Simulation summary

* SiO$_2$(10$\bar{1}$0) (P3$_2$21) on top of MgB$_9$N(0001) (R$\bar{3}$m): r2SCAN+rVV10 shortest distance across the interface 1.43 Å
* P63/mmc Ho(10-10) on I41/amd In2S3(001): r2SCAN+rVV10 shortest distance across the interface 2.57 Å, dipole potential step across the interface -1.52 eV
* Mo(100) (Im$\bar{3}$m) on top of SiB$_3$(100) (Imma): r2SCAN+rVV10 shortest distance across the interface 2.24 Å, dipole potential step across the interface -1.15 eV
* NbAs$_2$(10$\bar{1}$) (C2/m) on top of Ba$_3$TiS$_5$(001) (I4/mcm): r2SCAN+rVV10 shortest distance across the interface 2.24 Å, dipole potential step across the interface 2.68 eV
* PtSb(10$\bar{1}$0) (P6$_3$/mmc) on top of Y$_3$GaO$_6$(110) (Cmc2$_1$), coincidence cell 2: r2SCAN+rVV10 shortest distance across the interface 2.12 Å, dipole potential step across the interface 1.15 eV
* NbSi$_2$(0001) (P6$_2$22) on top of ZnTe(110) (F$\bar{4}$3m): r2SCAN+rVV10 shortest distance across the interface 2.41 Å, dipole potential step across the interface -0.32 eV
* TiSi$_2$(021) (Cmcm) on top of MoO$_3$(100) (Pnma): r2SCAN+rVV10 shortest distance across the interface 1.64 Å, dipole potential step across the interface -1.51 eV
* NbB$_2$(0001) (P6/mmm) on top of PbTiO$_3$(100) (Pm$\bar{3}$m): r2SCAN+rVV10 shortest distance across the interface 2.14 Å, dipole potential step across the interface 0.764 eV
* DyH$_2$(110) (Fm$\bar{3}$m) on top of InGa$_3$N$_4$(010) (Cm) [wurtzite (11-20)]: r2SCAN+rVV10 shortest distance across the interface 1.71 Å, dipole potential step across the interface -2.17 eV
* InAs(100) (F$\bar{4}$3m) on top of CdZnTe$_2$(001) (P$\bar{4}$m2) [zincblende (100)], coincidence cell 4: r2SCAN+rVV10 minimum film–substrate interatomic distance 2.44 Å
* Ga(001) (Cmce) on top of HfZrO$_4$(001) (P$\bar{1}$) [baddeleyite (001)]: r2SCAN+rVV10 shortest distance across the interface 1.95 Å, dipole potential step across the interface 0.25 eV
* V$_3$Sb(100) (Pm$\bar{3}$n) on top of ScN(100) (Fm$\bar{3}$m): r2SCAN+rVV10 shortest distance across the interface 1.91 Å, dipole potential step across the interface 0.17 eV
* TiC(100) (Fm$\bar{3}$m) on top of HgCdTe$_2$(001) (P$\bar{4}$m2) [zincblende (100)]: r2SCAN+rVV10 shortest distance across the interface 2.43 Å, dipole potential step across the interface -0.18 eV
* Fm-3m Ir(111) on P212121 Ag2SiO3(001): r2SCAN+rVV10 shortest distance across the interface 2.04 Å, dipole potential step across the interface 0.613 eV
* Al(100) (Fm$\bar{3}$m) on top of ZrO$_2$(111) (P2$_1$/c): r2SCAN+rVV10 shortest distance across the interface 1.81 Å, dipole potential step across the interface 0.99 eV
* I41md NbP(001) on I-42d AgInSe2(110): r2SCAN+rVV10 shortest distance across the interface 2.60 Å
* GeO$_2$(10$\bar{1}$1) (P3$_1$21) on top of AlSb(110) (F$\bar{4}$3m): r2SCAN+rVV10 shortest distance across the interface 1.74 Å
* TaSb$_2$(001) (C2/m) on top of Al$_2$O$_3$(01$\bar{1}$2) (R$\bar{3}$c): r2SCAN+rVV10 shortest distance across the interface 2.03 Å, dipole potential step across the interface 0.165 eV
* Pnnm CrB4(001) on P63/mmc MoTe2(0001): r2SCAN+rVV10 shortest distance across the interface 2.59 Å, dipole potential step across the interface 0.54 eV
* Fm-3m Ir(110) on Fd-3m La2Hf2O7(110): r2SCAN+rVV10 shortest distance across the interface 2.01 Å, dipole potential step across the interface 1.80 eV
* Fm-3m Au(100) on P63mc InN(10-10), fit 2: r2SCAN+rVV10 shortest distance across the interface 2.16 Å, dipole potential step across the interface 0.313 eV
* Ba$_2$In$_2$O$_5$(100) (Ima2) on top of PbSe(100) (Fm$\bar{3}$m): r2SCAN+rVV10 shortest distance across the interface 2.15 Å
* MoN(10$\bar{1}$0) (P6$_3$mc) on top of BeS(110) (F$\bar{4}$3m): r2SCAN+rVV10 shortest distance across the interface 1.60 Å
* BiFeO$_3$(11$\bar{2}$0) (R3c) on top of Na$_2$S(110) (Fm$\bar{3}$m): r2SCAN+rVV10 shortest distance across the interface 2.14 Å